First-principles data

| formula | space group | system | method | POP share of the total hole scattering rate at room temperature (pure crystal) [%] | polar optical phonon scattering rate of holes in the pure crystal at room temperature [per ps] | p-type conductivity at p = 10¹⁹ cm⁻³ and 300 K (AMSET) [S/cm] | p-type Seebeck coefficient S (10¹⁹ cm⁻³, 300 K, AMSET) [uV/K] |
|---|---|---|---|---|---|---|---|
| Ge$_{13}$Te$_{10}$S$_3$ | R3 | temperature: 300, bands: hse06, carriers: holes, doping: 19 | AMSET without the carriers' screening of phonons (r2SCAN's bands fitted to HSE06's, with spin-orbit coupling) | 66 | 25.7 | 207 | 305 |